Calculated properties

crystal & symmetry & method & result \\
\hline
TiV$_4$Mo$_3$ & P4/mmm, No. 123 & r2SCAN & μ_0M_s 0.22 T; electron spin polarisation at ε$_F$ -26 % \\
HgCoBr$_4$ & P$\bar{4}$2c, No. 112 & r²SCAN+U+rVV10 & μ_0M_s 0.19 T \\
AgMnTeO6 & P-31c & r2SCAN & μ_0M_s 0.22 T; electron spin polarisation at ε$_F$ 100 % \\
Sc$_4$CuGa & Cm, No. 8 & r2SCAN & μ_0M_s 0.19 T; electron spin polarisation at ε$_F$ 24 % \\
NbCo5 & F-43m & r2SCAN & μ_0M_s 1.23 T; electron spin polarisation at ε$_F$ -51 % \\
NaAgPuBr$_5$ & C2/c, No. 15 & r²SCAN+U & μ_0M_s 0.21 T \\
Ca$_2$PtScO$_6$ & P2$_1$/c, No. 14 & r2SCAN & μ_0M_s 0.098 T; electron spin polarisation at ε$_F$ -90 % \\
Tl$_2$UOs$_3$O$_{12}$ & R$\bar{3}$m, No. 166 & r2SCAN & μ_0M_s 0.034 T; electron spin polarisation at ε$_F$ 8 % \\
RbGdAgTe$_3$ & Cmcm, No. 63 & r²SCAN+rVV10 & μ_0M_s 0.39 T; electron spin polarisation at ε$_F$ 34 % \\
K3Ac2PuSe6 & C2/m & r²SCAN+rVV10 & μ_0M_s 0.15 T \\
RbCeNiF6 & P-31c & r²SCAN+U & μ_0M_s 0.20 T \\
MnNiIr$_6$ & P4/mmm, No. 123 & r2SCAN & μ_0M_s 0.001 T; electron spin polarisation at ε$_F$ 38 % \\